DFT results

the La-Rh-In-Al compound La3RhIn2Al3 (space group P-62m, no. 189) was studied in r2SCAN, where its plasma frequency equals 2.47 eV, its rms Fermi velocity equals 3.08 ×10⁵ m/s, its resistivity times mean free path equals 27.9 ×10⁻¹⁶ Ω m², its lowest plasma frequency equals 1.82 eV, its highest plasma frequency equals 2.74 eV and its resistivity times mean free path along best axis equals 22.5 ×10⁻¹⁶ Ω m².

Within r2SCAN, the Ti-Ir-Cu compound Ti6IrCu (space group I4/mmm, no. 139) is found to have a plasma frequency of 2.98 eV, a rms Fermi velocity of 2.28 ×10⁵ m/s, a resistivity times mean free path of 13.9 ×10⁻¹⁶ Ω m², a lowest plasma frequency of 2.61 eV, a highest plasma frequency of 3.14 eV and a resistivity times mean free path along best axis of 12.7 ×10⁻¹⁶ Ω m².